Computed values

Within r²SCAN+rVV10, Hg3Re8Se16 (P-1) is found to have a net magnetic moment of 0.00 μB/formula unit.

Within r²SCAN+U, Rb2TlMn2F7 (I4/mmm) is found to have a net magnetic moment of 0.00 μB/formula unit.